{"formula": "Co₂ThSi₂", "sg": "#139", "xc": "r2SCAN", "average QTAIM charge of Th [e]": 1.83, "average QTAIM charge of Co [e]": -0.58, "average QTAIM charge of Si [e]": -0.34}